Calculated properties

With r2SCAN meta-GGA, we obtain for YbPdTl in P-62m an electrons per atom (filled shells, Tl 6s) of 1.2, a band centre from the Fermi level (filled shells, Tl 6s) of -6.99 eV, an electrons per atom (filled shells, Tl 6p) of 2.0 and a band centre from the Fermi level (filled shells, Tl 6p) of -2.41 eV.
Calculations on rhombohedral CH₂CoO₃ in R3̄ with r²SCAN+U+rVV10 yield an energy above hull of 87 meV/atom and a density of 2.70 g/cm³.
With r²SCAN shifted to the HSE06 gap, we obtain for CsAlW2O8 in P-3m1 an onset of direct absorption at 1 per μm of 6.40 eV, a calculated onset above band gap of 0.10 eV, an onset of direct absorption at 10 per μm of 6.53 eV, a direct absorption at 589 nm of 0.00 per μm and an efficiency of an ideal solar cell 0.5 μm thick by direct absorption of 0.0 %.
Calculations on tetragonal Ag₅Cl₈Ga in I4̄ with HSE06 hybrid DFT yield a calculated least direct gap of 3.03 eV and a calculated band gap with spin-orbit coupling of 3.00 eV.
With r²SCAN+U, we obtain for the (001) surface plane of tetragonal MnO₄V₂ in I4₁/a (top layer half a plane of Mn, then 2 O, from the bulk band edges) a surface electron affinity of 2.76 eV.
With r2SCAN meta-GGA, we obtain for monoclinic Ni₂Pt₆W in C2/m a mean Bader charge (W) of 1.34 e, a mean Bader charge (Ni) of 0.25 e and a mean Bader charge (Pt) of -0.31 e.
Calculations on monoclinic Cl₄LiRbSr in P2₁/m with HSE06 hybrid DFT yield a calculated band gap of 6.42 eV.
Calculations on orthorhombic PbS₂Se₃Sn₄ in Imm2 (at 2 GPa) with r2SCAN meta-GGA yield a volume of 25.7 Å³ per atom.
Calculations on rhombohedral Br₁₂CoLa₇ in R3̄ with r²SCAN+rVV10 yield an energy above hull of 28 meV/atom, a cohesive energy of 4.49 eV/atom and a density of 4.83 g/cm³.
With HSE06 hybrid DFT, we obtain for orthorhombic HPS₂ in Pna2₁ a calculated band gap of 3.48 eV.
With r2SCAN meta-GGA, we obtain for monoclinic AlCoSc₃ in C2/m a nearest neighbours (Co–Al) of 2.55 Å and a nearest neighbours (Sc–Co) of 2.59 Å.
Calculations on Sc2Pd6Al in R-3m with r2SCAN meta-GGA yield a states at the Fermi level per eV per atom of its element (Sc 3d) of 0.47, a states at the Fermi level per eV per atom of its element (Pd 4d) of 0.11 and a states at the Fermi level per eV per atom of its element (Al 3p) of 0.27.
With HSE06+D3, we obtain for monoclinic I₆Mn₂Pb in C2/m a volume of 38.4 Å³ per atom.
Calculations on MnMoSe4 in P-6m2 with r²SCAN+rVV10 yield an energy above hull of 75 meV/atom, a cohesive energy of 4.02 eV/atom and a density of 6.24 g/cm³.
With r2SCAN meta-GGA, we obtain for trigonal Ba₃LaO₉Sb₂ in P3̄m1 a plasma frequency of 2.09 eV, a rms Fermi velocity of 5.33 ×10⁵ m/s, a resistivity times mean free path of 63.4 ×10⁻¹⁶ Ω m², a lowest plasma frequency of 0.60 eV, a highest plasma frequency of 2.52 eV and a resistivity times mean free path along best axis of 43.9 ×10⁻¹⁶ Ω m².
Calculations on orthorhombic AuGe₄La₂Pt in Amm2 with r2SCAN meta-GGA yield a reflectance (450 nm) of 48 %, a reflectance (550 nm) of 51 %, a reflectance (633 nm) of 52 % and a reflectance (650 nm) of 52 %.
With r²SCAN+U, we obtain for In2CrF6 in P-1 a field gradient Vzz (In) of -22.9 ×10²¹ V/m², a field gradient's asymmetry (In) of 0.31, a quadrupole coupling size (In) of 428 MHz, a highest NQR line (In) of 70.8 MHz, a field gradient Vzz (Cr) of -3.69 ×10²¹ V/m² and a field gradient's asymmetry (Cr) of 0.57.
With r2SCAN meta-GGA, we obtain for orthorhombic Al₃CuV₁₂ in Pmmm an electrons per atom (filled shells, V 3d) of 4.0, a band centre from the Fermi level (filled shells, V 3d) of -1.49 eV, an electrons per atom (filled shells, Cu 3d) of 9.6, a band centre from the Fermi level (filled shells, Cu 3d) of -3.84 eV, an electrons per atom (filled shells, Al 3p) of 2.6 and a band centre from the Fermi level (filled shells, Al 3p) of -2.70 eV.
With r²SCAN+rVV10, we obtain for monoclinic N₂SbTe₂ in C2/m a shear modulus of 6.3 GPa, a Young's modulus of 16.4 GPa, a Poisson ratio of 0.30, a density of 4.54 g/cm³, a hydrostatic bulk modulus of 9.6 GPa and a universal anisotropy index of 5.4.
With r2SCAN meta-GGA, we obtain for tetragonal InMg₁₄Sn in P4/mmm an electrons per atom (filled shells, In 5s) of 1.7, a band centre from the Fermi level (filled shells, In 5s) of -5.71 eV, an electrons per atom (filled shells, In 5p) of 3.7, a band centre from the Fermi level (filled shells, In 5p) of -2.52 eV, an electrons per atom (filled shells, Sn 5s) of 1.8 and a band centre from the Fermi level (filled shells, Sn 5s) of -7.48 eV.
Calculations on ErAu on a Ge(110) substrate with r²SCAN with HSE06 band edges (remark: this method failed its lab check; 4f levels left out) yield an electron barrier of 0.51 eV and a hole barrier of 0.14 eV.
Calculations on monoclinic Al₁₂Mg₁₆Sn in Cm with r2SCAN meta-GGA yield a volume of 19.9 Å³ per atom.
Calculations on tetragonal Nb₅Ru₂Ta in I4/mmm with r2SCAN meta-GGA yield a states at the Fermi level per eV per atom of its element (Ta 5d) of 0.49, a states at the Fermi level per eV per atom of its element (Nb 4d) of 0.39 and a states at the Fermi level per eV per atom of its element (Ru 4d) of 0.35.
Calculations on SrNiIO6 in C2 with r2SCAN meta-GGA yield a calculated least direct gap of 0.81 eV and a calculated band gap with spin-orbit coupling of 0.68 eV.